Calculated properties

When orthorhombic ordered Cd₀.₂Hg₀.₈Te (Imm2) is calculated with Stillinger-Weber (force field), the B0 is 42 GPa.
When orthorhombic CdCuSb₂ (Amm2) is calculated with GGA-PBEsol, the B0 is 41 GPa.
When orthorhombic Ca₄Ni₃Ga (Pmm2) is calculated with r²SCAN, the B0 is 44 GPa.
When tetragonal CaYIn₂ (P4/mmm) is calculated with r²SCAN, the B0 is 48 GPa.
When weberite Na₂NiFeF₇ is calculated with r2SCAN+U, the B0 is 66 GPa.
We ran r²SCAN on orthorhombic BaSr₂La₉Cu₆N₁₂ (Amm2) and found that its B0 is 101 GPa.
When monoclinic Ca₅MnO₆ (C2/m) is calculated with r²SCAN, the B0 is 123 GPa.
We ran vdW-DF2, Reuss's bound, as under hydrostatic pressure on calcite-type CdCO₃ and found that its B0 is 82 GPa. Experiment gives CdCO3 (R-3c) a bulk modulus of 97 GPa.
We ran r2SCAN+U on cubic ZrVF₆ (Fm3̄m) and found that its B0 is 82 GPa.
We ran GGA-PBEsol on monoclinic ScTiAu₂ (P2/m) (2:2 superlattice) and found that its B0 is 129 GPa.
When Ti4Ni2Ga5 (P2/m) is calculated with r²SCAN, the B0 is 130 GPa.
When wittichenite BiCu₃S₃ is calculated with r²SCAN, the B0 is 43 GPa.
We ran MACE-MPA-0 (machine-learned potential) on monoclinic Cs₄RuO₄ (C2/m) and found that its B0 is 24 GPa.
We ran r²SCAN on HfTiAs (I4/mmm) and found that its B0 is 152 GPa.
When cubic Sm₃Ru₄Ge₁₃ (Pm3̄n) is calculated with r²SCAN, the B0 is 119 GPa.
When rhombohedral Y₂SnO₂S₂ (R3̄m) is calculated with r²SCAN, the B0 is 99 GPa.